Calculated properties

* AgAuS [P2<sub>1</sub>/m, no. 11], electrons: HSE06 with spin–orbit coupling Seebeck coefficient S at T = 900 K and doping concentration 1e+18 cm⁻³ -401 μV K⁻¹, Seebeck coefficient S at T = 900 K and doping concentration 1e+19 cm⁻³ -256 μV K⁻¹, Seebeck coefficient S at T = 900 K and doping concentration 1e+20 cm⁻³ -100 μV K⁻¹
* alpha-B<sub>2</sub>O<sub>3</sub>, electrons: r²SCAN with spin–orbit coupling Seebeck coefficient S at T = 900 K and doping concentration 1e+18 cm⁻³ -784 μV K⁻¹, Seebeck coefficient S at T = 900 K and doping concentration 1e+19 cm⁻³ -586 μV K⁻¹, Seebeck coefficient S at T = 900 K and doping concentration 1e+20 cm⁻³ -389 μV K⁻¹, Seebeck coefficient S at T = 900 K and doping concentration 1e+21 cm⁻³ -198 μV K⁻¹
* Ag3AsSe4 [I-42m], electrons: r²SCAN with spin–orbit coupling (remark: The undoped crystal's own electrons and holes change the coefficient by 10 μV/K or more up to 10¹⁸ per cm³ at 300 K, up to 10¹⁹ at 600 K and up to 10²⁰ at 900 K, and the second set's often at heavier doping and lower temperature too. Those values hang on the gap, and on giving electrons and holes the same relaxation time. r2SCAN usually makes a gap too narrow. HSE06 gives these bands a gap of 0.56 eV) Seebeck coefficient S at T = 900 K and doping concentration 1e+18 cm⁻³ -49 μV K⁻¹, Seebeck coefficient S at T = 900 K and doping concentration 1e+19 cm⁻³ -72 μV K⁻¹, Seebeck coefficient S at T = 900 K and doping concentration 1e+20 cm⁻³ -148 μV K⁻¹
* AlPS<sub>4</sub> [I222, no. 23], electrons: HSE06 with spin–orbit coupling Seebeck coefficient S at T = 900 K and doping concentration 1e+18 cm⁻³ -662 μV K⁻¹, Seebeck coefficient S at T = 900 K and doping concentration 1e+19 cm⁻³ -464 μV K⁻¹, Seebeck coefficient S at T = 900 K and doping concentration 1e+20 cm⁻³ -271 μV K⁻¹, Seebeck coefficient S at T = 900 K and doping concentration 1e+21 cm⁻³ -113 μV K⁻¹
* Cu<sub>2</sub>Ga<sub>2</sub>TeS<sub>3</sub> [C2, no. 5], holes: HSE06 with spin–orbit coupling Seebeck coefficient S at T = 900 K and doping concentration 1e+18 cm⁻³ 729 μV K⁻¹, Seebeck coefficient S at T = 900 K and doping concentration 1e+19 cm⁻³ 531 μV K⁻¹, Seebeck coefficient S at T = 900 K and doping concentration 1e+20 cm⁻³ 338 μV K⁻¹, Seebeck coefficient S at T = 900 K and doping concentration 1e+21 cm⁻³ 169 μV K⁻¹
* ZrNbO<sub>4</sub>F [P222<sub>1</sub>, no. 17], electrons: HSE06 with spin–orbit coupling Seebeck coefficient S at T = 900 K and doping concentration 1e+18 cm⁻³ -796 μV K⁻¹, Seebeck coefficient S at T = 900 K and doping concentration 1e+19 cm⁻³ -597 μV K⁻¹, Seebeck coefficient S at T = 900 K and doping concentration 1e+20 cm⁻³ -400 μV K⁻¹, Seebeck coefficient S at T = 900 K and doping concentration 1e+21 cm⁻³ -208 μV K⁻¹
* Ag<sub>2</sub>InBSe<sub>4</sub> [I-4, no. 82], electrons: HSE06 with spin–orbit coupling Seebeck coefficient S at T = 900 K and doping concentration 1e+18 cm⁻³ -386 μV K⁻¹, Seebeck coefficient S at T = 900 K and doping concentration 1e+19 cm⁻³ -199 μV K⁻¹, Seebeck coefficient S at T = 900 K and doping concentration 1e+20 cm⁻³ -69 μV K⁻¹
* Mg<sub>3</sub>MoN<sub>4</sub> [Pmn2<sub>1</sub>, no. 31], electrons: HSE06 with spin–orbit coupling Seebeck coefficient S at T = 900 K and doping concentration 1e+18 cm⁻³ -829 μV K⁻¹, Seebeck coefficient S at T = 900 K and doping concentration 1e+19 cm⁻³ -630 μV K⁻¹, Seebeck coefficient S at T = 900 K and doping concentration 1e+20 cm⁻³ -432 μV K⁻¹, Seebeck coefficient S at T = 900 K and doping concentration 1e+21 cm⁻³ -232 μV K⁻¹
* TbH<sub>2</sub>Br [R-3m, no. 166], holes: DFT-HSE06 Seebeck coefficient S at T = 900 K and doping concentration 1e+18 cm⁻³ 517 μV K⁻¹, Seebeck coefficient S at T = 900 K and doping concentration 1e+19 cm⁻³ 319 μV K⁻¹, Seebeck coefficient S at T = 900 K and doping concentration 1e+20 cm⁻³ 126 μV K⁻¹